Formula, Symmetry, Method, Magnetization M [Bohr magnetons per atom]
KTlBr4, I41/a, PBE, 0.00
Y2CdH2, "I4/mmm, #139", PBEsol, 0.00